DFT results

Sc₂TeS₂ (Immm, No. 71) by r²SCAN+rVV10 => shear modulus 34 GPa, Young's modulus 85 GPa
CeFe₄Al₈ (I4/mmm, No. 139) by r2SCAN meta-GGA => shear modulus 82 GPa
La₄Sn₂N (I4/mmm, No. 139) by r2SCAN meta-GGA => shear modulus 30.5 GPa, Young's modulus 78.8 GPa, Poisson ratio 0.29, density 6.31 g/cm³, hydrostatic bulk modulus 62.9 GPa, universal anisotropy index 0.46
Cu₁₁O₂(AsO₄)₆ (P-1, No. 2) by r²SCAN+U => shear modulus 46 GPa, Young's modulus 118 GPa
Sc₂MgZrN (P4/mmm, No. 123) by r2SCAN meta-GGA => shear modulus 81.3 GPa, Young's modulus 195 GPa, Poisson ratio 0.20, density 3.99 g/cm³, hydrostatic bulk modulus 108 GPa, universal anisotropy index 0.07
C₁₂H₁₂Cl₃N₂Sb (P-1, No. 2) by r²SCAN+rVV10 => shear modulus 5.9 GPa, Young's modulus 15.9 GPa, Poisson ratio 0.34, density 1.95 g/cm³, hydrostatic bulk modulus 12.3 GPa, universal anisotropy index 11
YTiO₃F (C2/m, No. 12) by r2SCAN meta-GGA => shear modulus 42.7 GPa, Young's modulus 111 GPa, Poisson ratio 0.30, density 4.16 g/cm³, hydrostatic bulk modulus 81.7 GPa, universal anisotropy index 1.4
Hf₅Cu₃ (P4/mmm, No. 123) by r2SCAN meta-GGA => shear modulus 55.4 GPa, Young's modulus 145 GPa, Poisson ratio 0.31, density 12.4 g/cm³, hydrostatic bulk modulus 126 GPa, universal anisotropy index 0.33
In4Te3Se (P2/c) by r²SCAN+rVV10 => shear modulus 16.3 GPa, Young's modulus 44.2 GPa, Poisson ratio 0.36, density 6.73 g/cm³, hydrostatic bulk modulus 51.9 GPa, universal anisotropy index 0.27
NiTa₃S₆ (P6₃22, No. 182) by r2SCAN meta-GGA => shear modulus 67.0 GPa, Young's modulus 162 GPa, Poisson ratio 0.21, density 7.61 g/cm³, hydrostatic bulk modulus 88.6 GPa, universal anisotropy index 0.43
ZnGa3ON3 (Pmn21) by r2SCAN meta-GGA => shear modulus 93 GPa, Young's modulus 238 GPa
V6Mo5Ru (Immm) by r2SCAN meta-GGA => shear modulus 95.7 GPa, Young's modulus 254 GPa, Poisson ratio 0.33, density 8.69 g/cm³, hydrostatic bulk modulus 245 GPa, universal anisotropy index 0.60